First-principles data

scandium sesquiselenide [C2/m, No. 12] | LDA | wavenumber of the lowest-lying optical phonon at the Brillouin zone centre (negative if imaginary) 61.35 1/cm
BiIn7Sb2Te6 [C2] | HSE06 | atomic volume 36.4 A^3/atom
Na₄U₃RuN₈ [R-3m, No. 166] | HSE06 | theoretical E_gap with SO coupling 1.15 eV
Zn6InGa12 [R-3m] | r2SCAN | absorption cross section per unit volume of a small sphere in water from 400 to 700 nm 4.3 μm²/μm³ | absorption cross section per unit volume of a small sphere in water from 700 to 1350 nm 0.99 μm²/μm³
monoclinic cadmium metasilicate | revTPSS | formation energy from the elements -2.15 eV atom⁻¹; vs experiment: formation enthalpy = -1189 kJ/mol (monoclinic, 298 K)
AgCuCdSiSe4 [I-4], Al on Si's site | DD-RSH-CAM | E(0/−1) - E_VBM 0.69 eV | E_CBM - E(0/−1) 1.16 eV
EuNiGe₂ [Cmcm, No. 63], (001) slab, top layer EuNiGe₂, then EuNiGe₂ | r2SCAN | electron work function 3.86 eV
Sr₂ZnCoO₄ [P2₁/m, No. 11] | r2SCAN+U | maximum local magnetic moment 2.43 μ_B | μ0M 0.00 T | energy change from FM to the most stable non-FM ordering -32 meV per magnetic atom
Pd8InSb2 [C2/m] | r2SCAN | ρλ figure of merit along the worst transport axis 18.7 ×10⁻¹⁶ Ω m²
MgTiN₂ [Pnma, No. 62] | r2SCAN + spin-orbit coupling (remark: The undoped crystal's own electrons and holes change the coefficient by 10 μV/K or more up to 10¹⁸ per cm³ at 900 K, and the second set's often at heavier doping and lower temperature too. Those values hang on the gap, and on giving electrons and holes the same relaxation time. r2SCAN usually makes a gap too narrow. HSE06 gives these bands a gap of 1.65 eV) | undoped conductivity σ divided by scattering time τ at 600 K 0.00061 ×10¹⁸ per Ω m s | undoped conductivity σ divided by scattering time τ at 900 K 0.022 ×10¹⁸ per Ω m s
Cs2SO4 [Pnma], Na on Cs's site, site 4c at 0.01 0.25 0.2 | r2SCAN with HSE06 band edges | E(+1/0) - E_VBM 1.14 eV | E_CBM - E(+1/0) 5.88 eV | E(0/−1) - E_VBM 6.63 eV | E_CBM - E(0/−1) 0.38 eV
TaNb12Rh3 [Pmmm] | r2SCAN | interband ε2 at 3 eV 17 | interband ε2 at 5 eV 13
Cu₂HgSnTe₂S₂ [C2, No. 5], conduction-band electrons | HSE06 + spin-orbit coupling | absolute Seebeck coefficient S(T = 600 K) at doping level N = 1e+18 cm⁻³ -296 uV/K | absolute Seebeck coefficient S(T = 600 K) at doping level N = 1e+19 cm⁻³ -148 uV/K | absolute Seebeck coefficient S(T = 600 K) at doping level N = 1e+20 cm⁻³ -96 uV/K
RuSbAs [Pmn2₁, No. 31] | r2SCAN | E above hull 27 meV/atom | cohesive energy (E_coh) 4.25 eV atom⁻¹ | crystallographic density Dx 8.61 g/cm³ | spin-orbit-corrected formation energy per atom -0.340 eV atom⁻¹; vs experiment: RuSbAs (loellingite, Pnnm): density = 8.45 g/cm³ (298 K)
CeGdSe3 [Pnma] | r2SCAN+rVV10 | theoretical band gap 0.31 eV
SrVF₄ [C2/c, No. 15] | r2SCAN+U | number of electrons in occupied 3d states per V atom 3.4 | DOS-weighted average of E − E_VBM over occupied V 3d states -0.80 eV | number of electrons in occupied 2p states per F atom 5.7 | DOS-weighted average of E − E_VBM over occupied F 2p states -6.00 eV